First-principles data

| Compound | Space group | Theory | Result |
|---|---|---|---|
| ZrO2 | Pca21 | SevenNet-l3i5 (machine-learned potential) | unit cell volume 141.8 Å³; number of formula units Z 4 |
| orthorhombic In2AlP2Sb | Imm2 | PBEsol | volume of the unit cell 317.0 Å³; number of formula units Z 2 |
| trigonal GeSn2S2Se4 | P3m1 | r2SCAN+rVV10 | unit cell volume 217.2 Å³; number of atoms in the cell 9; volume per atom 24.14 Å³ |
| ScHfN | P-6m2 | r²SCAN | unit cell volume 92.64 Å³; number of formula units Z 2; volume per atom 15.44 Å³ |
| tetragonal TiCoCu2 | P4mm | PET-OMAD-S (machine-learned potential) | cell volume V 48.43 Å³; number of atoms in the cell 4; volume per atom 12.11 Å³ |
| WO3 | Pnma | MACE-MPA-0 (machine-learned potential) | volume of the conventional unit cell 228.5 Å³; number of atoms in the cell 16; volume per atom 14.28 Å³ |
| orthorhombic ScPt2Ga | Cmcm | PBEsol | unit cell volume (Z = 4) 259.8 Å³; volume per atom 16.24 Å³ |
| monoclinic TaTe3 | P21/m | r2SCAN+rVV10 | conventional cell volume (24 atoms) 661.7 Å³ |
| tetragonal Mg2CoAg | P4/mmm | LAK | cell volume V (4 atoms) 65.11 Å³ |
| monoclinic Lu2WO6 | P2/c | r²SCAN | unit cell volume 429.1 Å³; number of formula units Z 4 |
| Ti2TaCo3 | Imma | PET-OMat-S (machine-learned potential) | unit cell volume 321.3 Å³; number of atoms in the cell 24 |
| C11b Cr2Al | I4/mmm | BEEF-vdW | cell volume (6 atoms) 75.55 Å³ |
| tetragonal Ga2Te5 | I4/m | r2SCAN+rVV10 | unit cell volume 439.6 Å³; number of atoms in the cell 14 |
| Sc7Hf2TaN10 | P2/m | r²SCAN | unit cell volume (Z = 1) 224.6 Å³ |
| orthorhombic K2SmF5 | Pnma | r²SCAN | unit cell volume (Z = 4) 526.4 Å³ |
| tetragonal Sc4ZrN5 | I4/m | PET-MAD-S 1.6 (machine-learned potential) | cell volume V 229.0 Å³; number of formula units Z 2 |
| orthorhombic InGaAl2N4 | Pmm2 | r²SCAN | unit cell volume 94.38 Å³; number of formula units Z 1 |
| rhombohedral TlAsS2 | R-3m | r²SCAN | unit cell volume (hexagonal axes, 12 atoms) 274.9 Å³ |
| monoclinic HfMoSe4 | P2/m | PBE+D3(BJ) | volume of the unit cell (6 atoms) 127.0 Å³ |
| trigonal MnPd3Cu2 | P-3m1 | r²SCAN | volume of the conventional unit cell (Z = 1) 82.56 Å³; volume per atom 13.76 Å³ |
| orthorhombic Hf2Sb | Fmmm | HSE06 | unit cell volume 525.5 Å³; number of formula units Z 8 |
| rhombohedral CsLa3Te4 | R-3m | r2SCAN+rVV10 | conventional cell volume (hexagonal axes, 24 atoms) 912.0 Å³ |
| monoclinic Hf2InN2 | P2/m | SCAN+rVV10 | cell volume V 161.1 Å³; number of atoms in the cell 10 |
| bcc Mo | - | MS2 | volume of the unit cell 30.98 Å³; number of atoms in the cell 2 |